DFT-r2SCAN gives Ni1 Sb2 V1 (space group Pnma) a ρλ figure of merit along the worst transport axis of 95.6 ×10⁻¹⁶ Ω m².

r2SCAN with HSE06 band edges gives the point defect V<sub>Zn</sub> in Cd1 Se5 Zn4 (space group I-4m2) (Wyck. 4e, frac. coords 0 0 0.39, defect's lowest-energy growth limit) (remark: further charges may be stable) a defect formation energy at mid-gap of 1.21 eV.

DFT-PBEsol predicts that spinel ZnGa2O4 (space group Fd-3m) has an incompressibility of 187 GPa. Experimentally, it has a bulk modulus of 233 GPa (spinel).

RS-DDH predicts that Al2 In1 N4 Y1 (space group P3m1) (at a (0001) biaxial strain of +3%, indices referred to the ordered structure's axes) has a calculated largest spacing between adjacent energy levels near the Fermi level of 2.482 eV and a calculated HOMO-LUMO energy gap ΔE<sub>HL</sub> of 2.482 eV.

r2SCAN+rVV10 with HSE06 band edges gives Fm-3m TmN(100) on I-42m Cu2HgSiTe4(110) (remark: 4f levels left out) a VBM of TmN relative to Cu<sub>2</sub>HgSiTe<sub>4</sub> of -0.76 eV and a CBM of TmN relative to Cu<sub>2</sub>HgSiTe<sub>4</sub> of -0.52 eV.

r2SCAN+rVV10 with HSE06 band edges gives the point defect Au<sub>i</sub> in Au1 Cl1 O3 Se1 (space group P-1) (equilibrated with the crystal's decomposition phases) (remark: further charges may be stable) a defect formation energy at mid-gap of 0.28 eV.

DFT-r2SCAN gives Cu2 La1 O4 (space group C2/c) a specific heat at constant volume at 298 K of 0.421 J/(g K).

r2SCAN+rVV10 shifted to the HSE06 gap predicts that H6 N4 O4 Pd1 (space group P-1) has an optical absorption edge at 1 μm⁻¹ (direct transitions only) of 4.09 eV, a calculated offset of the absorption onset above the band gap of 0.31 eV, an optical absorption edge at 10 μm⁻¹ (direct transitions only) of 4.23 eV, an α<sub>dir</sub>(589 nm) of 0.00 per μm and a photovoltaic efficiency limit of a 0.5 μm film from direct optical transitions of 0.0 %.

BEEF-vdW gives AgGa2AsSe2 (space group I-4m2) a lowest zone-center optical phonon frequency (negative if imaginary) of 17.65 cm^-1.

r2SCAN+rVV10 predicts that the Hf(0001) (P6<sub>3</sub>/mmc)/Hf<sub>3</sub>Al<sub>3</sub>C<sub>5</sub>(0001) (P6<sub>3</sub>/mmc) interface has a work of separation per unit area of 3.53 J/m^2, a shortest interatomic distance across the interface of 2.76 angstrom and a work function difference (Hf minus Hf<sub>3</sub>Al<sub>3</sub>C<sub>5</sub>) of 1.36 eV.

DFT-r2SCAN predicts that AuPt on amorphous Al2O3 (remark: a learned potential made the glass; this method failed a lab check: effective work function on HfO₂) has a WF_eff of 5.16 eV.

r2SCAN+rVV10 predicts that F6 Ge1 Zr1 (space group P2/c) has a per-atom electron population of the occupied F(2p) states of 5.5 and a normalized first moment of the occupied F 2p projected density of states about the VBM of -3.70 eV.